Simulation summary

- Sn3 Y2 Zn6 [P-62m]: r2SCAN meta-GGA volume 20.5 Å³/atom
- Al8 Cr4 Nd1(1 1 0) [I4/mmm], top layer half a plane of Cr, then 2 Al: r2SCAN meta-GGA surface energy 1.76 J m⁻²
- C34H26 [P-1]: r2SCAN+rVV10 shifted to the HSE06 gap computed onset energy in excess of the band gap Eg 0.16 eV, E_onset (direct absorption, α = 10/μm) 2.60 eV, coefficient of direct absorption for 589 nm light 0.00 per μm, ideal PCE at 0.5 μm absorber thickness (direct transitions only) 9.2 %
- isokite (CaMgPO4F), shear strain of +3.38% between the [100] and [010] directions: revM11 computed energy band gap 13.56 eV